Simulation summary

- GaTa3N (space group Cmcm): r²SCAN elastic stiffness constant C11 343 GPa, elastic stiffness constant C12 204 GPa, elastic stiffness constant C13 201 GPa, elastic stiffness constant C22 336 GPa, elastic stiffness constant C23 150 GPa, elastic stiffness constant C33 439 GPa
- Ca(BC4N4)2·3H2O (space group P-1): r2SCAN+rVV10 elastic stiffness constant C24 -5.7 GPa, elastic stiffness constant C25 -0.5 GPa, elastic stiffness constant C26 -0.7 GPa, elastic stiffness constant C34 -3.1 GPa, elastic stiffness constant C35 1.1 GPa, elastic stiffness constant C36 -1.2 GPa
- LiNbCoAl (space group F-43m): r²SCAN elastic stiffness constant C11 268 GPa, elastic stiffness constant C12 98.6 GPa, elastic stiffness constant C44 115 GPa
- BaF3 (space group Pmmn): r²SCAN elastic stiffness constant C44 13.3 GPa, elastic stiffness constant C55 30.9 GPa, elastic stiffness constant C66 13.5 GPa
- AlLiAs2O7 (space group C2): r²SCAN elastic stiffness constant C11 191 GPa, elastic stiffness constant C12 66.3 GPa, elastic stiffness constant C13 92.3 GPa, elastic stiffness constant C22 191 GPa, elastic stiffness constant C23 76.8 GPa, elastic stiffness constant C33 251 GPa
- Zn2Au8Cu (space group C2/m): r²SCAN elastic stiffness constant C46 12.4 GPa
- Al5CuRh4 (space group P4/mmm): r²SCAN elastic stiffness constant C11 331 GPa, elastic stiffness constant C12 129 GPa, elastic stiffness constant C13 138 GPa, elastic stiffness constant C33 296 GPa, elastic stiffness constant C44 122 GPa, elastic stiffness constant C66 118 GPa
- BaMg2Ag2Ga2 (space group R-3m): r²SCAN elastic stiffness constant C11 98.9 GPa, elastic stiffness constant C12 42.7 GPa, elastic stiffness constant C13 23.4 GPa, elastic stiffness constant C33 73.3 GPa, elastic stiffness constant C44 18.4 GPa, elastic stiffness constant C14 14.3 GPa
- CoBaP (space group P4/nmm): r2SCAN+rVV10 elastic stiffness constant C11 112 GPa, elastic stiffness constant C12 -1.1 GPa, elastic stiffness constant C13 16.4 GPa, elastic stiffness constant C33 42.9 GPa, elastic stiffness constant C44 4.6 GPa, elastic stiffness constant C66 47.6 GPa
- zinc succinate (space group C2/c): r²SCAN elastic stiffness constant C11 52.5 GPa, elastic stiffness constant C12 23.7 GPa, elastic stiffness constant C13 24.4 GPa, elastic stiffness constant C22 25.5 GPa, elastic stiffness constant C23 9.4 GPa, elastic stiffness constant C33 23.1 GPa
- Ti3Mn8Ga (space group Cm): r²SCAN elastic stiffness constant C44 65.1 GPa, elastic stiffness constant C55 67.0 GPa, elastic stiffness constant C66 78.8 GPa, elastic stiffness constant C15 -3.0 GPa, elastic stiffness constant C25 0.4 GPa, elastic stiffness constant C35 2.9 GPa
- Zn2Rh3Zr2 (space group C2/m): r²SCAN elastic stiffness constant C11 251 GPa, elastic stiffness constant C12 127 GPa, elastic stiffness constant C13 105 GPa, elastic stiffness constant C22 262 GPa, elastic stiffness constant C23 79.4 GPa, elastic stiffness constant C33 229 GPa